Calculated properties

compound & symmetry & method & remark & total spin moment per formula unit [μB] \\
\hline
Co-Ni-Fe compound CoNiFe$_2$ & Imm2 & DFT-LDA & another spin order may be lower & 6.21 \\
Lu3Nb2C5 & R-3m & r2SCAN meta-GGA & - & 0.00 \\